DFT results

Calculations on Ni3Sn2In (Cmcm) with BEEF-vdW yield an E_f of -0.2 eV atom⁻¹.

With DFT-r2SCAN, we obtain for Sr8Ti8N15 (P-4m2) an E_f of -1.6 eV atom⁻¹.

With MACE-MPA-0 (machine-learned potential), we obtain for BeHg3S4 (P-43m) an E_f of -0.3 eV atom⁻¹.

With DFT-HSE06, we obtain for Cd5Mg2Se7 (R3m) (remark: doubtful: it includes the strain energy of another functional's geometry) an E_f of -0.9 eV atom⁻¹.

Calculations on WCo2Zn (Fm-3m) with DFT-r2SCAN yield an E_f of 0.0 eV atom⁻¹.

Calculations on CsMg(NH)(NH2) (Pnma) with r²SCAN+rVV10 yield an E_f of -0.6 eV atom⁻¹.

Calculations on BaCaMgF6 (P-31c) with DFT-r2SCAN yield an E_f of -4.0 eV atom⁻¹.

Calculations on Fe2NiPt (P4/mmm) with DFT (LDA) yield an E_f of -0.1 eV atom⁻¹.

Calculations on Sr5Fe5O14 (Pmmm) with r²SCAN+U yield an E_f of -2.3 eV atom⁻¹.

Calculations on PaNbO5 (Pnma) with revTPSS yield an E_f of -3.1 eV atom⁻¹.

Calculations on Hf2TiGe2 (P4/mbm) with PET-OMat-S (machine-learned potential) yield an E_f of -0.7 eV atom⁻¹.

With SevenNet-l3i5 (machine-learned potential), we obtain for CaTi2Ir2 (I4/mmm) an E_f of -0.7 eV atom⁻¹.